{"compound": "CaZrO", "space_group": "P4/nmm", "method": "DFT-r2SCAN", "crystal density [g/cm³]": 4.66, "signed distance to the hull of all other phases (positive above) [meV per atom]": 189, "cohesive energy Ec [eV per atom]": 5.49, "total DOS at the Fermi energy [per eV per atom]": 0.51}